DFT results

Task: estimate the r2SCAN meta-GGA result for Y3AmV4O16 in C222.
Answer: total magnetization per formula unit 6.0 Bohr magnetons

Task: estimate the r2SCAN+U result for Ni2Mo3O8 in P63mc (remark: the magnetic order is undecided).
Answer: total spin moment per formula unit 4.00 μB